Simulation summary

## FeIn(BO3)2 (No. 148)
r2SCAN+U results
net magnetic moment: 0.00 μB/formula unit

## Cu2BeSnTe4 (No. 82)
HSE06+D3 results
total spin moment: 0.00 μB/formula unit